We ran r2SCAN+rVV10 on non-crystalline Ta₁₆.₉Bi₁₁.₃Ge₄.₂O₆₇.₆ (remark: a learned potential made the glass) and found that its S_vib at room temperature is 2.75 k_B per atom and its vibrational zero-point energy is 65.9 meV atom⁻¹.

When non-crystalline gallium-tellurium (21 at.% Ga and 79 at.% Te) is calculated with r2SCAN+rVV10 (remark: a learned potential made the glass), the S_vib at room temperature is 5.75 k_B per atom and the vibrational zero-point energy is 19.4 meV atom⁻¹.